TiZr2Hf2Si4 in P41212 by r²SCAN => V/N 17.4 A^3/atom
C16H14Cl3N3O in P-1 by r²SCAN+rVV10 => hole effective mass at 11° from [01−1] 1.8 m_0, hole effective mass at 19° from [111] 11 m_0, hole effective mass at 17° from [1−1−1] 48 m_0
In3La5Ba in P-62m by r²SCAN => principal EFG component V_zz at the Ba site 9.51 ×10²¹ V/m², Ba quadrupolar asymmetry parameter η_Q 0.00, unsigned quadrupole coupling constant (QCC) of Ba 54.2 MHz, highest-frequency Ba NQR line 27.1 MHz
Cs2EuMgSb2 in P-4m2 by r²SCAN+U => average europium spin moment with its induced spin polarisation included 6.96 Bohr magnetons
Hg3Zr in Pm-3m by r²SCAN (remark: metallic, and in good metals electrons carry most of the heat) => electronic thermal conductivity from the Wiedemann–Franz law at room temperature 19 W/mK, bulk/shear modulus ratio 4.44, longitudinal speed of sound 3.03 km s⁻¹, v_t 1.26 km s⁻¹, v_m 1.43 km s⁻¹, Debye temp. 153 K, κ_ph,min 0.40 W/mK
PdGeSe in Pca21 by r²SCAN => onset of interband transitions 0.43 eV, solar-weighted absorptance of an optically thick sample 47 %, VLT (10 nm film) 15 %, spectral width of the indefinite-permittivity range 0.00 eV, average interband ε₂ between 800 and 2500 nm 15
I4/mmm TiH2 (112)/Fm-3m Cu (110) by r²SCAN+rVV10 => interface separation energy 2.38 J/m2, shortest nearest-neighbor distance across the interface 1.81 Å, work function difference (film minus the substrate) -1.35 eV
Si2GeSn in Fmm2, at 3 GPa by HSE06 => calculated band-gap energy 0.44 eV
PuCeBa2O6 in P21/c by r²SCAN => net spin moment 0.40 μ_B/atom
ZnIrTi in Cmcm, Ir-193 Mossbauer data by r²SCAN => δ(Ir) relative to metallic Ir 1.48 mm/s
Mg2NaK3Si2O8 in Pca21, (012) facet by r²SCAN+rVV10 => surface formation energy 0.91 J/m2
wakefieldite (VYO4) by HSE12 => calculated band-gap energy 4.99 eV; vs measured: band gap = 3.5 eV (host of activated phosphor)